Calculated properties

We ran r²SCAN on BaLaCu4 (P6/mmm, no. 191) and found that its cell volume is 135.5 Å³, its number of formula units Z is 1 and its volume per atom is 22.58 Å³. When Mn2Ni4Al3 (I4/mmm, no. 139) is calculated with r²SCAN, the cell volume is 219.8 Å³, the number of formula units Z is 2 and the volume per atom is 12.21 Å³. When ScHfRhZn (P4mm, no. 99) is calculated with PBEsol, the cell volume (4 atoms) is 68.58 Å³. When Cd2SSe (R-3m, no. 166) is calculated with MACE-MPA-0 (machine-learned potential), the cell volume (hexagonal axes) is 267.0 Å³ and the number of formula units Z is 3.